6H-perovskite Ba<sub>4</sub>Sb<sub>2</sub>O<sub>9</sub> [P6<sub>3</sub>/mmc, no. 194] by DFT (r2SCAN) => electron density of states mass 0.43 m_e, effective density of conduction states at 300 K 7e+18 per cm³, distance to the next conduction band 0.64 eV, hole mass 5.9 m_e, hole density of states mass 7.8 m_e, effective density of valence states at 300 K 5.4e+20 per cm³
Y<sub>2</sub>Sc<sub>4</sub>Te<sub>9</sub> [P-3c1, no. 165] by r²SCAN+rVV10 => electron density of states mass 5.9 m_e, effective density of conduction states at 300 K 3.6e+20 per cm³, distance to the next conduction band 0.00 eV, hole mass 0.27 m_e, hole density of states mass 0.29 m_e, effective density of valence states at 300 K 3.9e+18 per cm³